Computed values

SiTeS (P-1) by r2SCAN meta-GGA -> volume of the conventional unit cell (6 atoms) 195.8 Å³